Na<sub>2</sub>O (110) [Fm-3m]/SiGe (110) [F-43m] interface
functional: r²SCAN+rVV10
work per unit area to separate the interface into two free surfaces: 2.03 J m⁻²
minimum distance across the interface d<sub>min</sub>: 1.72 Å
interface dipole: -3.72 eV

HoAs (100) [Fm-3m]/CaCO<sub>3</sub> (10-14) [R-3c] interface
functional: r²SCAN+rVV10
remark: this method failed a lab check: work of separation
work per unit area to separate the interface into two free surfaces: 0.707 J m⁻²

Rh (100) [Fm-3m]/NiO (100) [Fm-3m] interface
functional: r²SCAN+rVV10
remark: this method failed a lab check: work of separation
work per unit area to separate the interface into two free surfaces: 1.95 J m⁻²

InN (11-20) [P6<sub>3</sub>mc]/CuInS<sub>2</sub> (101) [I-42d] interface
functional: r²SCAN+rVV10
work per unit area to separate the interface into two free surfaces: 1.06 J m⁻²
minimum distance across the interface d<sub>min</sub>: 2.15 Å
interface dipole: -0.565 eV